Formula; Symmetry; Method; Remark; Result
AgZn3InS5; P1; r2SCAN; signs depend on the cell's orientation; "electro-optic coefficient r51 -0.20 pm/V; electro-optic coefficient r42 -0.20 pm/V; electro-optic coefficient r22 -0.18 pm/V; electro-optic coefficient r23 -0.18 pm/V; electro-optic coefficient r32 -0.16 pm/V; electro-optic coefficient r33 0.14 pm/V"
AlScCaSiO6; C2; r2SCAN; signs depend on the cell's orientation; "electro-optic coefficient r41 0.06 pm/V; electro-optic coefficient r12 0.00 pm/V"
CaAlSiN3; P21; r2SCAN; signs depend on the cell's orientation; "electro-optic coefficient r22 0.87 pm/V; electro-optic coefficient r12 0.40 pm/V; electro-optic coefficient r61 0.28 pm/V; electro-optic coefficient r52 0.15 pm/V; electro-optic coefficient r41 0.14 pm/V; electro-optic coefficient r43 -0.14 pm/V"
BaMo2O11Se2; Cmc2_1; r2SCAN; signs depend on the cell's orientation; "electro-optic coefficient r33 12.0 pm/V; electro-optic coefficient r51 3.22 pm/V; electro-optic coefficient r23 -2.44 pm/V; electro-optic coefficient r42 -1.00 pm/V; electro-optic coefficient r13 -0.41 pm/V"